Crystal  Symmetry  Theory  Result
W4PCl11  P1  r2SCAN+U+rVV10  mean Bader charge (W) 1.66 e; mean Bader charge (P) -0.20 e; mean Bader charge (Cl) -0.59 e
CaSO4  I41/amd  DFT-r2SCAN  mean Bader charge (Ca) 1.68 e; mean Bader charge (S) 4.10 e; mean Bader charge (O) -1.45 e
HfNb$_{4}$Sb$_{4}$  I4/m  DFT-r2SCAN  mean Bader charge (Hf) 1.02 e; mean Bader charge (Nb) 0.59 e; mean Bader charge (Sb) -0.85 e
MgZrPd$_{2}$Bi$_{2}$  I$\bar{4}$2d  DFT-r2SCAN  mean Bader charge (Mg) 1.60 e; mean Bader charge (Zr) 1.65 e; mean Bader charge (Pd) -1.22 e; mean Bader charge (Bi) -0.40 e
TiNb15  Pm-3m  DFT-r2SCAN  mean Bader charge (Ti) 0.90 e; mean Bader charge (Nb) -0.06 e
Sc$_{4}$In$_{2}$CN  P$\bar{3}$m1  DFT-r2SCAN  mean Bader charge (Sc) 1.62 e; mean Bader charge (In) -1.11 e; mean Bader charge (C) -2.22 e; mean Bader charge (N) -2.04 e
BaVMoO$_{6}$  C2  r2SCAN+U  mean Bader charge (Ba) 1.72 e; mean Bader charge (V) 2.21 e; mean Bader charge (Mo) 2.89 e; mean Bader charge (O) -1.14 e
NbCuZnIn  Pmmm  DFT-r2SCAN  mean Bader charge (Nb) 0.82 e; mean Bader charge (Cu) -0.45 e; mean Bader charge (Zn) -0.27 e; mean Bader charge (In) -0.10 e
Na$_{3}$Mn$_{3}$GeO$_{8}$  C2/m  r2SCAN+U  mean Bader charge (Na) 0.87 e; mean Bader charge (Mn) 1.79 e; mean Bader charge (Ge) 2.45 e; mean Bader charge (O) -1.31 e
CuMg$_{14}$CoO$_{16}$  Pmmm  r2SCAN+U  mean Bader charge (Cu) 1.11 e; mean Bader charge (Mg) 1.74 e; mean Bader charge (Co) 1.32 e; mean Bader charge (O) -1.68 e
Ni$_{4}$AgZn$_{5}$  P4/mmm  DFT-r2SCAN  mean Bader charge (Ni) -0.24 e; mean Bader charge (Ag) -0.20 e; mean Bader charge (Zn) 0.23 e
Fe$_{6}$ZnInN$_{2}$  R$\bar{3}$m  DFT-r2SCAN  mean Bader charge (Fe) 0.51 e; mean Bader charge (Zn) -0.07 e; mean Bader charge (In) 0.03 e; mean Bader charge (N) -1.51 e
Ni$_{2}$TaGa  P6$_{3}$/mmc  DFT-r2SCAN  mean Bader charge (Ni) -0.76 e; mean Bader charge (Ta) 1.38 e; mean Bader charge (Ga) 0.14 e
Y$_{6}$C$_{2}$O$_{2}$N  C2/m  DFT-r2SCAN  mean Bader charge (Y) 1.72 e; mean Bader charge (C) -2.32 e; mean Bader charge (O) -1.55 e; mean Bader charge (N) -2.01 e
Ra$_{6}$Te$_{5}$S  C2/m  r2SCAN+rVV10  mean Bader charge (Ra) 1.45 e; mean Bader charge (Te) -1.44 e; mean Bader charge (S) -1.52 e
CaBePu$_{2}$N$_{4}$  Cmcm  DFT-r2SCAN  mean Bader charge (Ca) 1.52 e; mean Bader charge (Be) 1.68 e; mean Bader charge (Pu) 1.99 e; mean Bader charge (N) -1.80 e
PbBiF$_{5}$  P1  DFT-r2SCAN  mean Bader charge (Pb) 1.63 e; mean Bader charge (Bi) 2.26 e; mean Bader charge (F) -0.78 e
La$_{2}$Ga$_{3}$Al$_{3}$  Pm  DFT-r2SCAN  mean Bader charge (La) 1.33 e; mean Bader charge (Ga) -0.92 e; mean Bader charge (Al) 0.03 e
MnPd$_{5}$Sn$_{3}$  P6$_{3}$/mcm  DFT-r2SCAN  mean Bader charge (Mn) 0.77 e; mean Bader charge (Pd) -0.54 e; mean Bader charge (Sn) 0.64 e
K$_{2}$Hf(IO$_{3}$)$_{6}$  R$\bar{3}$  DFT-r2SCAN  mean Bader charge (K) 0.90 e; mean Bader charge (Hf) 2.78 e; mean Bader charge (I) 2.72 e; mean Bader charge (O) -1.16 e
Ga$_{2}$Al$_{2}$Sb$_{2}$O$_{9}$  Pbam  DFT-r2SCAN  mean Bader charge (Ga) 1.99 e; mean Bader charge (Al) 2.59 e; mean Bader charge (Sb) 1.98 e; mean Bader charge (O) -1.46 e
YZr$_{5}$Ru$_{6}$  Cmmm  DFT-r2SCAN  mean Bader charge (Y) 1.53 e; mean Bader charge (Zr) 1.55 e; mean Bader charge (Ru) -1.55 e
Sr$_{2}$PtRhN$_{2}$  Pmmm  DFT-r2SCAN  mean Bader charge (Sr) 1.46 e; mean Bader charge (Pt) -0.16 e; mean Bader charge (Rh) -0.19 e; mean Bader charge (N) -1.29 e
Hf$_{3}$ZrCo$_{4}$  R$\bar{3}$m  DFT-r2SCAN  mean Bader charge (Hf) 1.36 e; mean Bader charge (Zr) 1.39 e; mean Bader charge (Co) -1.37 e